Calculated properties

Y3ScCu2 (Pmc21) | r2SCAN | shortest Y–Cu distance: 2.75 Å | shortest Sc–Cu distance: 2.84 Å
monoclinic Li3PbF7 (Cm, No. 8) | r2SCAN | shortest Li–F distance: 1.88 Å | shortest Pb–F distance: 2.07 Å
trigonal CsMnMoCl6 (P312, No. 149) | r2SCAN+U+rVV10 | shortest Mo–Cl distance: 2.48 Å | shortest Mn–Cl distance: 2.54 Å | shortest Cs–Cl distance: 3.42 Å
orthorhombic Pr4O4Se3 (Amm2, No. 38) | r2SCAN | shortest Pr–O distance: 2.33 Å | smallest selenium–selenium separation d_min: 2.48 Å
Ba2PbAmO6 (P-1) | r2SCAN | shortest Pb–O distance: 2.15 Å | shortest Am–O distance: 2.17 Å | shortest Ba–O distance: 2.78 Å
tetragonal ZnPtTaO6 (P42nm, No. 102) | r2SCAN | shortest Pt–O distance: 1.95 Å | shortest Ta–O distance: 1.97 Å | shortest Zn–O distance: 2.05 Å
Bi2MnS4 (C2/m) | r2SCAN | shortest Mn–S distance: 2.48 Å | shortest Bi–S distance: 2.62 Å
Na3Cr3SnSe8 (R-3m) | r2SCAN | shortest Cr–Se distance: 2.57 Å | shortest Sn–Se distance: 2.69 Å | shortest Na–Se distance: 2.99 Å
hexagonal SrGaGe (P-6m2, No. 187) | r2SCAN | shortest Ga–Ge distance: 2.46 Å | shortest Sr–Ga distance: 3.41 Å
Ba6AgIn3 (P21/m) | r2SCAN | smallest indium–indium separation d_min: 3.38 Å | shortest Ba–Ag distance: 3.40 Å | shortest Ba–In distance: 3.46 Å
tetragonal Hg2NbBr5 (I4mm, No. 107) | r2SCAN+rVV10 | shortest Nb–Br distance: 2.39 Å | smallest mercury–mercury separation d_min: 2.91 Å
monoclinic Sr4CaMg (C2/c, No. 15) | r2SCAN | smallest magnesium–magnesium separation d_min: 3.54 Å | shortest Sr–Mg distance: 3.60 Å | shortest Sr–Ca distance: 3.95 Å
hexagonal MnV3S8 (P63mc, No. 186) | r2SCAN | shortest V–S distance: 2.31 Å | shortest Mn–S distance: 2.33 Å
hexagonal YbHg2 (P6/mmm, No. 191) | r2SCAN | smallest mercury–mercury separation d_min: 2.83 Å | shortest Yb–Hg distance: 3.33 Å
tetragonal LaNbPO (P4/nmm, No. 129) | r2SCAN | shortest La–O distance: 2.37 Å | shortest Nb–P distance: 2.57 Å
rhombohedral Sc4RuCu2 (R-3m, No. 166) | r2SCAN | shortest Sc–Cu distance: 2.68 Å | shortest Sc–Ru distance: 2.73 Å
orthorhombic TmAu3 (Pmmn, No. 59) | r2SCAN | smallest gold–gold separation d_min: 2.94 Å | shortest Tm–Au distance: 2.95 Å
monoclinic Cs2K3NaCl6 (C2/m, No. 12) | r2SCAN+rVV10 | shortest Na–Cl distance: 2.89 Å | shortest K–Cl distance: 3.04 Å | shortest Cs–Cl distance: 3.35 Å
monoclinic CuTaF6 (C2/m, No. 12) | r2SCAN+rVV10 | shortest Cu–F distance: 1.90 Å | shortest Ta–F distance: 1.90 Å
Li2Ti2CoIrSi2 (P-4m2) | r2SCAN | shortest Li–Ti distance: 2.48 Å | shortest Ti–Co distance: 2.48 Å | shortest Li–Si distance: 2.50 Å | shortest Ir–Si distance: 2.55 Å
Cs2ZnAt4 (P21/m) | r2SCAN+rVV10 | shortest Zn–At distance: 2.69 Å | shortest Cs–At distance: 3.83 Å
LuNiC2 (Amm2) | r2SCAN | smallest carbon–carbon separation d_min: 1.37 Å | shortest Ni–C distance: 1.91 Å | shortest Lu–C distance: 2.57 Å
Ag4HfTe4 (I-42m) | r2SCAN+rVV10 | shortest Ag–Te distance: 2.75 Å | shortest Hf–Te distance: 2.77 Å
trigonal K2FeS2F (P-3m1, No. 164) | r2SCAN | shortest Fe–S distance: 2.50 Å | shortest K–F distance: 2.65 Å | shortest K–S distance: 3.12 Å
Ni2AgGa2 (P4/mbm) | r2SCAN | shortest Ni–Ga distance: 2.44 Å | smallest silver–silver separation d_min: 2.72 Å
B2 MnNi | r2SCAN | shortest Mn–Ni distance: 2.53 Å
triclinic Ti3BrCl7 (P1, No. 1) | r2SCAN+U+rVV10 | shortest Ti–Cl distance: 2.39 Å | shortest Ti–Br distance: 2.62 Å
tetragonal Nb2WMo (P4/mmm, No. 123) | r2SCAN | shortest Nb–Mo distance: 2.79 Å | shortest Nb–W distance: 2.80 Å
rhombohedral GaAlO3 (R32, No. 155) | r2SCAN | shortest Al–O distance: 1.87 Å | shortest Ga–O distance: 1.91 Å
monoclinic CH7N9 (P21/c, No. 14) | r2SCAN+rVV10 | shortest H–N distance: 1.01 Å | smallest nitrogen–nitrogen separation d_min: 1.31 Å | shortest C–N distance: 1.33 Å
KNa5Br6 (C2/m) | r2SCAN+rVV10 | shortest Na–Br distance: 2.87 Å | shortest K–Br distance: 3.14 Å
cubic Mg2NiCu (Fm-3m, No. 225) | r2SCAN | shortest Mg–Cu distance: 2.66 Å | shortest Mg–Ni distance: 2.66 Å